Computed values

Compound, Case, Method, Lowest optical phonon at the zone centre (negative if imaginary) [cm⁻¹]
FeSi-type ruthenium monosilicide, -1.5% uniaxial strain parallel to [001], HSE06 hybrid DFT, 178.1